Task: estimate the r2SCAN meta-GGA result for ZnZrF₆ (R3̄, rhombohedral).
Answer: unit cell volume (hexagonal axes, 24 atoms) 388.8 Å³

Q: What does r2SCAN meta-GGA give for YRhPdGe₂ (P4/nmm, tetragonal)?
A: The volume of the unit cell (10 atoms) is 178.8 Å³.

Q: What does PET-OMAD-S (machine-learned potential) give for In (Pm3̄m, cubic)?
A: The volume of the conventional unit cell (1 atom) is 27.40 Å³ and the volume per atom is 27.40 Å³.

Task: estimate the vdW-DF-cx result for Hf₅MoRu₄ (P4/mmm, tetragonal).
Answer: conventional cell volume (Z = 1) 169.2 Å³

Q: What does r2SCAN meta-GGA give for AlB₄As₅ (R3m, rhombohedral)?
A: The unit cell volume (hexagonal axes) is 461.4 Å³ and the number of atoms in the cell is 30.

Q: What does DFT (PBE) give for MnPdNi₆ (P4/mmm, tetragonal)?
A: The unit-cell volume is 94.08 Å³ and the number of atoms in the cell is 8.

Task: estimate the PET-OMat-S (machine-learned potential) result for MoIr₃Co₂ (P6̄m2, hexagonal).
Answer: volume of the unit cell 82.04 Å³ and number of formula units Z 1

Task: estimate the r2SCAN meta-GGA result for Mg2SiS4 (I-4).
Answer: unit cell volume 311.6 Å³ and number of atoms in the cell 14